Computed values

When tetragonal SnGeO2 (P4/nmm) is calculated with rev-vdW-DF2, the volume of the unit cell is 129.1 Å³ and the number of atoms in the cell is 8.
When orthorhombic Sb2Se3 (Pnma) is calculated with LDA, the unit cell volume is 522.3 Å³ and the number of formula units Z is 4.
We ran r2SCAN+U on orthorhombic manganese(III) fluoride (Cmcm) and found that its cell volume is 191.5 Å³ and its number of atoms in the cell is 16.
We ran GGA-PBEsol on PbSi2Ge3 (Cm) and found that its unit cell volume (24 atoms) is 582.0 Å³.
When cubic Zn2AuTa (Fm-3m) is calculated with GGA-PBEsol, the unit cell volume (Z = 4) is 244.4 Å³ and the volume per atom is 15.28 Å³.
We ran LDA on tetragonal SnGeS2 (P4/mmm) and found that its unit cell volume is 83.62 Å³ and its number of formula units Z is 1.
We ran r²SCAN on tetragonal dichromium boride (I4/mcm) and found that its unit cell volume (Z = 4) is 110.5 Å³ and its volume per atom is 9.204 Å³.
We ran GGA-PBEsol on triclinic LiGe2H3O5 (P1) and found that its cell volume (Z = 1) is 138.2 Å³.
When orthorhombic InAsSe (Pnma) is calculated with r2SCAN+rVV10, the unit cell volume (12 atoms) is 321.2 Å³.
When monoclinic arsenic monoselenide (P2_1/c) is calculated with rev-vdW-DF2, the unit cell volume is 831.7 Å³ and the number of formula units Z is 16.
We ran PBE+U on rhombohedral MoFe3Cu3O8 (R-3m) and found that its unit-cell volume (hexagonal axes) is 618.3 Å³ and its number of formula units Z is 3.
When monteponite (cadmium oxide) is calculated with rev-vdW-DF2, the unit cell volume is 106.7 Å³ and the number of atoms in the cell is 8.
When cubic TcKO3 (Pm-3m) is calculated with r2SCAN+rVV10, the cell volume V (5 atoms) is 58.20 Å³ and the volume per atom is 11.64 Å³.
We ran r²SCAN on monoclinic Mo4O11 and found that its volume of the conventional unit cell is 897.6 Å³ and its number of atoms in the cell is 60.
When HfTiMo2W2O18 (I4mm) is calculated with r²SCAN (remark: doubtful: the cells may be in different spin or electronic states, so their differences needn't come from the stated change), the unit cell volume (48 atoms) is 700.7 Å³.
When orthorhombic FeZrP (Pnma) is calculated with LDA, the cell volume is 160.2 Å³ and the number of formula units Z is 4.
When LiSbS2 (Cc) is calculated with r2SCAN+rVV10, the unit-cell volume (16 atoms) is 337.8 Å³.
We ran LDA on hexagonal Hg3AsS4Br (P6_3mc) and found that its unit cell volume (18 atoms) is 421.4 Å³ and its volume per atom is 23.41 Å³.
When hexagonal Sr3BO3As (P6_3/mmc) is calculated with r²SCAN, the unit cell volume (16 atoms) is 313.9 Å³.
When tetragonal MgLiBN2 (I-4m2) is calculated with GGA-PBEsol, the unit cell volume is 126.2 Å³, the number of formula units Z is 2 and the volume per atom is 12.62 Å³.
We ran PET-OMat-S (machine-learned potential) on tetragonal NiCoFe (I4mm) and found that its conventional cell volume (6 atoms) is 66.72 Å³.
We ran LDA on tetragonal GeBiInSe4 (I-4m2) and found that its cell volume is 349.3 Å³, its number of atoms in the cell is 14 and its volume per atom is 24.95 Å³.
We ran r2SCAN+rVV10 on triclinic ReRh7Se36Cl24 (P1) and found that its unit cell volume (68 atoms) is 1769 Å³ and its volume per atom is 26.02 Å³.
We ran rMS-RPBEl on cubic Co3Ir (Pm-3m) and found that its volume of the conventional unit cell is 47.70 Å³ and its number of atoms in the cell is 4.
We ran r2SCANh on monoclinic W8Ti8Tl7NaO40F8 (Cm) and found that its unit cell volume is 2161 Å³, its number of atoms in the cell is 144 and its volume per atom is 15.01 Å³.
We ran r2SCAN+rVV10 on orthorhombic Ag2GeS3 (Cmc2_1) and found that its unit-cell volume is 526.6 Å³, its number of formula units Z is 4 and its volume per atom is 21.94 Å³.
When Be3HgS4 (P-43m) is calculated with SCAN0, the cell volume V (8 atoms) is 133.9 Å³.
When monoclinic NbTa7C4 (Pm) is calculated with r²SCAN, the volume of the unit cell is 165.8 Å³ and the number of atoms in the cell is 12.
When trigonal Si31C33 (P3m1) is calculated with r²SCAN, the unit-cell volume (64 atoms) is 652.2 Å³.
We ran MACE-MPA-0 (machine-learned potential) on cubic CuBe5 (F-43m) and found that its cell volume is 199.7 Å³ and its number of formula units Z is 4.
When triclinic Bi2ZnAgNi (P1) is calculated with r2SCAN+rVV10, the conventional cell volume (Z = 15) is 1639 Å³.
When tetragonal CuRh4Mo (I422) is calculated with BEEF-vdW, the unit cell volume (12 atoms) is 179.0 Å³.